Calculated properties

- CaAuGa (Pnma): r2SCAN unit cell volume (Z = 4) 254.4 Å³, volume per atom 21.20 Å³
- Ni6Co2FeMn3 (Pmm2): PET-OMat-S (machine-learned potential) unit-cell volume 136.5 Å³, number of formula units Z 1, volume per atom 11.37 Å³
- ordered KI0.5Br0.5 (P4/mmm): PET-OMAD-S (machine-learned potential) unit cell volume 157.3 Å³, number of atoms in the cell 4
- Ga4HgP4Se (R3m): HSE06 unit cell volume (hexagonal axes, 30 atoms) 654.3 Å³
- SnPtSe (P2_13): r2SCAN+rVV10 conventional cell volume (12 atoms) 249.1 Å³
- Al2InYN4 (P2/m): PBEsol volume of the unit cell (Z = 1) 86.60 Å³, volume per atom 10.83 Å³
- Au4Al3 (I4/mmm): SevenNet-0 (machine-learned potential) unit-cell volume (Z = 2) 239.7 Å³
- ScInI6 (R3): r2SCAN volume of the conventional unit cell (hexagonal axes) 999.4 Å³, number of atoms in the cell 24
- Ag2Ge3 (P6_3/mmc): PBEsol unit cell volume 195.2 Å³, number of atoms in the cell 10
- Zr2U2LuC5 (R-3m): r2SCAN unit-cell volume (hexagonal axes) 435.3 Å³, number of formula units Z 3
- Zn2Cd2MgO5 (C2): PBEsol conventional cell volume 269.4 Å³, number of formula units Z 2
- Sr2MgSe3 (Immm): PBEsol volume of the unit cell (Z = 2) 319.8 Å³